| Compound | Space group | Case | Functional | Result |
|---|---|---|---|---|
| Zr2NbRu5B2 | P4/mbm | - | r²SCAN | DOS at the Fermi level 0.27 per eV per atom |
| Cd4Be3Si3O12Te | P-43n, no. 218 | - | r²SCAN | F_vib(50 K) 84 meV atom⁻¹; F_vib(100 K) 82 meV atom⁻¹; F_vib(200 K) 73 meV atom⁻¹; F_vib(298 K) 57 meV atom⁻¹; F_vib(600 K) -24 meV atom⁻¹; F_vib(1000 K) -184 meV atom⁻¹ |
| wurtzite-derived magnesium germanium nitride | - | 600 K | r²SCAN | cubic force at classical thermal amplitudes (% of harmonic) 19; four-phonon percentage of the total scattering rate of heat-carrying phonons 5; coherence contribution to lattice thermal conductivity in percent 2 |
| Pt4Cu3Ga | P4/mmm, no. 123 | - | r²SCAN | DOS at E_F with SOC 0.20 per eV per atom |
| AgAu2Bi | P4/mmm | - | r²SCAN | DOS at E_F with SOC 0.35 per eV per atom |
| LiAg2YBr6 | R-3 | - | r2SCAN+rVV10 | electron eff. mass (ab plane) 0.35 m_e; electron mass parallel to the c-axis 0.75 m_e |
| TlCr3O8 | C2/m, no. 12 | - | r2SCAN+U | separation of the two highest valence bands in the VBM spin channel 0.04 eV |
| Sc4Rh2PdCu | R-3m, no. 166 | - | r²SCAN | DOS at the Fermi level 0.55 per eV per atom |